Calculated properties

| Compound | Symmetry | Case | Theory | Remark | Result |
|---|---|---|---|---|---|
| Zn4Pt2Ba | P4_2/mnm, #136 | - | DFT-r2SCAN | - | CIELAB lightness L* 81; colour parameter a* -3; b* 6; C* 7 |
| InAgTeS (010) surface | Cc, #9 | outermost layer InTeS, subsurface Ag, from the bulk band edges | DFT-HSE06 | - | valence band maximum below the vacuum level 5.80 eV |
| a-Al–Hf–O (25 at.% Al, 12.5 at.% Hf and 62.5 at.% O) | - | P on the Al site | DFT-HSE06 | this method missed its lab check; a learned potential made the glass | standard deviation of the site distribution of vertical levels for the +1 to +2 transition, referenced to the valence band top 0.44 eV; standard deviation of the site distribution of vertical levels for the +1 to 0 transition, referenced to the valence band top 0.38 eV; standard deviation of the site distribution of vertical levels for the 0 to +1 transition, referenced to the valence band top 0.36 eV; standard deviation of the site distribution of vertical levels for the -1 to 0 transition, referenced to the valence band top 0.33 eV |
| InBa4O | Cmcm, #63 | - | r²SCAN+rVV10 | - | resistivity–mean free path product along the worst axis 414 ×10⁻¹⁶ Ω m²; spin polarization of the current 43 % |
| C13H4O2S5 | P-1, #2 | - | r²SCAN+rVV10 | - | formation energy from the elements 0.04 eV atom⁻¹ |
| TiInTlKCl6 | R3, #146 | -1% biaxial strain parallel to (11-20) | DFT-PBEsol | - | electronic density of states near the Fermi level (within about 0.2 eV) 0.712 states/eV per atom; spin polarization ratio near the Fermi energy 100 %; largest on-site spin moment 0.825 Bohr magnetons; strain energy E_s 0.331 meV/atom; mean in-plane normal stress in the tension-positive convention -0.209 GPa |
| GaIn7O12 | C2/c, #15 | - | DFT-r2SCAN | - | electron–LO-phonon coupling constant α_e 0.903; electron polaron binding energy 64 meV; polaronic electron mass 0.24 m_e; average ħω_LO 70 meV |
| TiMo5PtAl | Pmm2 | - | DFT-r2SCAN | - | cell volume per atom 15.4 Å³/atom |
| InMg2NaSe4 | I-42m, #121 | - | DFT-PBEsol | - | compression modulus 39 GPa |
| Mg0.875Cu0.125O | Fm-3m, #225 | random-alloy phase | DFT-r2SCAN | - | cell volume per atom 9.3 Å³/atom |
| ZnAuAgTi | F-43m, #216 | - | DFT-r2SCAN | - | CIELAB lightness L* 70; colour parameter a* 4; b* -6; C* 7 |
| L12 Rh3Ta | - | Sb on the Rh site, 1 in every 24 substituted | DFT-HSE06 | doubtful: it includes the strain energy of another functional's geometry | substitution energy 0.42 eV |